Simulation summary

Calculations on Tl₂LiCl₃ (Pnma, #62) with r2SCAN+rVV10 yield a unit cell volume of 643.0 Å³, a number of formula units Z of 4 and a volume per atom of 26.79 Å³.
Calculations on CrNi₅O₈ (R3̄m, #166) with PBE+U yield a volume of the conventional unit cell (hexagonal axes) of 436.8 Å³ and a number of formula units Z of 3.